Calculated properties

DFT (r2SCAN) run on BaTiSiO5 (C2/c) finished: energy above hull = 70 meV/atom, cohesive energy = 6.43 eV/atom, density = 4.68 g/cm³
DFT (r2SCAN) run on Na8P2S (C2/m) finished: energy above hull = 33 meV/atom, cohesive energy = 2.32 eV/atom, density = 1.85 g/cm³
DFT (r2SCAN) run on Na4SmDy3S8 (R-3m) finished: energy above hull = 2 meV/atom, density = 4.48 g/cm³
r²SCAN+rVV10 run on Ag2TeSeS2 (Cc) finished: energy above hull = 16 meV/atom, cohesive energy = 3.02 eV/atom, density = 5.75 g/cm³, formation energy with spin-orbit coupling = -0.061 eV/atom
r²SCAN+rVV10 run on C14H24Cu2O18 (P-1) finished: energy above hull = 106 meV/atom, cohesive energy = 4.63 eV/atom, density = 1.97 g/cm³
DFT (r2SCAN) run on Y5AgGa2 (I4/mcm) finished: energy above hull = 24 meV/atom, cohesive energy = 4.11 eV/atom, density = 5.46 g/cm³
r²SCAN+rVV10 run on GaIrSe3 (P21/m) finished: energy above hull = 88 meV/atom, cohesive energy = 4.19 eV/atom, density = 7.21 g/cm³, formation energy with spin-orbit coupling = -0.446 eV/atom
r²SCAN+rVV10 run on Na6SbP (P-6m2) finished: energy above hull = 19 meV/atom, cohesive energy = 2.14 eV/atom, density = 2.33 g/cm³, formation energy with spin-orbit coupling = -0.493 eV/atom
DFT (r2SCAN) run on Cs2Rb3NpO6 (C2/m) finished: energy above hull = 13 meV/atom, cohesive energy = 4.23 eV/atom, density = 5.34 g/cm³, formation energy with spin-orbit coupling = -2.182 eV/atom
DFT (r2SCAN) run on double perovskite Pb2MgTeO6 (R-3) finished: energy above hull = 2 meV/atom, cohesive energy = 4.28 eV/atom, density = 8.61 g/cm³, formation energy with spin-orbit coupling = -1.542 eV/atom
r²SCAN+rVV10 run on NaTl2In3Cl6 (C2/m) finished: energy above hull = 67 meV/atom, cohesive energy = 3.02 eV/atom, density = 4.82 g/cm³, formation energy with spin-orbit coupling = -1.182 eV/atom
DFT (r2SCAN) run on LaInWO6 (P-31c) finished: energy above hull = 97 meV/atom, cohesive energy = 6.09 eV/atom, density = 6.89 g/cm³, formation energy with spin-orbit coupling = -2.604 eV/atom